At the a dielectric-dependent hybrid+SOC level, BaZr0.75Hf0.25O3/Ba0.5Sr0.5HfO3 on BaZr0.75Hf0.25O3(001) (remark: this method failed a lab check: barrier for electrons) shows an electron barrier from the first layer into the second of 0.563 eV.

According to LDA, Mg2Al2Se3Te2 [P-3m1, #164] has a volume of 24.9 Å³ per atom.

According to PBEsol, LiAl3 [P63/mmc] has a shear modulus of 34 GPa and a Young's modulus of 87 GPa.

According to r²SCAN, D022 NbPd3 [I4/mmm] (-1% biaxial strain in the (110) plane) has a lowest optical phonon at the zone centre (negative if imaginary) of 147.5 cm⁻¹.

According to r2SCAN+rVV10, C12H24CuN10O8 [P-1, #2] has a mean spins with what they induce (Cu) of 1 μB.

According to r2SCAN+rVV10, CaYBiTe2 [P4/nmm] has a shear modulus of 31 GPa and a Young's modulus of 77 GPa.

According to LDA, GaNF [C2/m, #12] has a theoretical smallest direct gap of 2.181 eV.

According to MACE-MPA-0 (machine-learned potential), a (10-10)-oriented surface of caesium auride oxide (Cs3AuO) [P6_3/mmc, #194] (13.4-Å-thick slab) has a surface energy of 0.07 J/m².

According to r²SCAN, Pa2NiC2 [I4/mmm, #139] has an absorption of a small sphere in water (400 to 700 nm) of 11 μm²/μm³ and an absorption of a small sphere in water (700 to 1350 nm) of 6.4 μm²/μm³.

According to r2SCAN+U, Mg2MnF6 [P-31m, #162] (T = 600 K) has a lattice thermal conductivity within one 100 nm grain (a) of 3.8 W/(m K), a lattice thermal conductivity within one 100 nm grain (b) of 3.8 W/(m K) and a lattice thermal conductivity within one 100 nm grain (c) of 2.8 W/(m K).

At the PET-OMat-S (machine-learned potential) level, CoNi5 [Cmmm, #65] shows a shear modulus (Hill average) of 97.12 GPa, a Young's modulus (Hill average) of 250.2 GPa, a Poisson's ratio (Hill average) of 0.288, a longitudinal speed of sound in a polycrystal of 6.004 km/s, a transverse speed of sound in a polycrystal of 3.276 km/s and an elastic Debye temperature of 492.5 K.

At the r2SCAN+rVV10 level, Bi3Sb [R3m] shows an elastic constant (C11) of 84.5 GPa, an elastic constant (C12) of 26.4 GPa, an elastic constant (C13) of 23.8 GPa, an elastic constant (C33) of 35.8 GPa, an elastic constant (C44) of 18.8 GPa and an elastic constant (C14) of 12.4 GPa.

At the HSE06 level, sodium cuprate(III) (NaCuO2) [C2/m, #12] shows a theoretical band gap of 2.45 eV.

At the r²SCAN level, V2W3Cr [Cmmm] shows an interband ε2 (0.5 eV) of 49, an interband ε2 (0.75 eV) of 38, an interband ε2 (1 eV) of 35, an interband ε2 (1.25 eV) of 37, an interband ε2 (1.5 eV) of 29 and an interband ε2 (2 eV) of 25.

At the HSE06 level, BaYFe4O7 [C2, #5] shows a sizes of the largest moments within atomic spheres (Fe) of 3.59 μB and a sizes of the largest moments within atomic spheres (O) of 0.21 μB.

At the r2SCAN+rVV10 level, Ag2HgSnSe2S2 [C2, #5] shows a shear modulus of 12.1 GPa, a Young's modulus of 33.0 GPa, a Poisson ratio of 0.37, a density of 6.11 g/cm³, a hydrostatic bulk modulus of 41.6 GPa and a universal anisotropy index of 1.3.

At the r²SCAN level, NdCd [Pm-3m, #221] shows a bulk modulus of 52 GPa.

According to r2SCAN+SOC, BaCrS3 [P6_3/mmc, #194] has an orbital moments (spins along a, Cr) of -0.016 μB, an orbital moments (spins along a, S) of 0.001 μB and an orbital moments (spins along c, S) of 0.002 μB.

According to HSE06, CaGa2Se4 [Fddd] has a theoretical band gap of 3.03 eV.

According to r2SCAN+rVV10, FeZrI6 [P-31c, #163] has a barrier to sliding of 1.36 meV/Å² and a barrier to sliding, at the harder gap if there are two of 1.36 meV/Å².

At the r2SCAN, quasi-harmonic to first order level, MgZrN2 [I41/amd] shows a thermal expansion along c at 300 K by r2SCAN of 13.3 10⁻⁶/K.

At the RPBE level, a (010)-oriented NiZrTe2 surface [Pmna, #53] (slab: large) shows an adsorption energy of H by RPBE of 0.40 eV, an adsorption energy of CO by RPBE of -0.01 eV and an adsorption energy of H less that of CO by RPBE of 0.42 eV.

At the HSE06 level, K3TmO3 [C2/m, #12] (remark: 4f moments left out) shows a net moment of 0.00 μB per atom.

According to r²SCAN, Y4Au3Sn [Pmm2, #25] has an elastic constant (C11) of 79.9 GPa, an elastic constant (C12) of 76.3 GPa, an elastic constant (C13) of 70.5 GPa, an elastic constant (C22) of 118 GPa, an elastic constant (C23) of 68.1 GPa and an elastic constant (C33) of 126 GPa.